DFT results

Q: What does PBEsol+DMFT give for PtNi2Ag3O6 (space group C2/m)?
A: The electronic specific heat coefficient is 50.69 mJ/(mol K²).

Task: estimate the r²SCAN result for Au₁₄CuMg (space group P4/mmm).
Answer: energy above the ground-state hull 10 meV atom⁻¹, cohesive energy (E_coh) 3.45 eV atom⁻¹, DOS at EF 0.27 per eV per atom, unenhanced Sommerfeld coefficient γ 10.1 mJ/(mol K²), ρ_calc 17.25 g/cm3 and DFT+SOC formation energy -0.107 eV atom⁻¹

Task: estimate the r²SCAN result for Ir₃V₂Zn (space group P4/mmm).
Answer: energy above the ground-state hull 13 meV atom⁻¹, cohesive energy (E_coh) 5.87 eV atom⁻¹, DOS at EF 0.52 per eV per atom, unenhanced Sommerfeld coefficient γ 7.38 mJ/(mol K²), ρ_calc 14.98 g/cm3 and DFT+SOC formation energy -0.502 eV atom⁻¹

Q: What does r²SCAN give for Pt2Cu5 (space group C2/c)?
A: The energy above the ground-state hull is 45 meV atom⁻¹, the cohesive energy (E_coh) is 4.52 eV atom⁻¹, the DOS at EF is 0.32 per eV per atom, the unenhanced Sommerfeld coefficient γ is 5.25 mJ/(mol K²), the ρ_calc is 13.22 g/cm3 and the DFT+SOC formation energy is -0.108 eV atom⁻¹.

Task: estimate the r²SCAN result for Cu₃Ga₂ (space group C2/m).
Answer: energy above the ground-state hull 70 meV atom⁻¹, cohesive energy (E_coh) 3.52 eV atom⁻¹, DOS at EF 0.26 per eV per atom, unenhanced Sommerfeld coefficient γ 3.10 mJ/(mol K²) and ρ_calc 8.56 g/cm3

Task: estimate the r2SCAN, harmonic result for Sc2InS (space group P63/mmc).
Answer: high-to-low edge ratio of the lowest-lying vibrational band gap at the r2SCAN level (1 if no gap opens) 1.32, phonon zero-point energy computed with the r2SCAN functional 36.8 meV atom⁻¹ and DFT (r2SCAN) vibrational entropy at T = 298 K 127.2 J/(mol K)

Task: estimate the PBEsol+DMFT result for CoMoNiW (space group P4/mmm) (2 + 2 superlattice).
Answer: electronic specific heat coefficient 11.404 mJ/(mol K²)

Q: What does PBEsol+DMFT give for the CoGe₄Ir₂(110) surface (space group C2/m) (9.8 Å film) (remark: doubtful: the k-mesh, or the interpolation on it, may be too coarse)?
A: The electronic specific heat coefficient is 9.037 mJ/(mol K²).